Computed values

BaC2O4·2H2O (space group P21/c, No. 14) | r²SCAN+rVV10 | 5p orbital population per Ba atom (occupied states) 6.0 | occupied Ba 5p band centre relative to the VBM -10.10 eV | 1s orbital population per H atom (occupied states) 0.4 | occupied H 1s band centre relative to the VBM -6.66 eV | 2p orbital population per C atom (occupied states) 1.9 | occupied C 2p band centre relative to the VBM -6.14 eV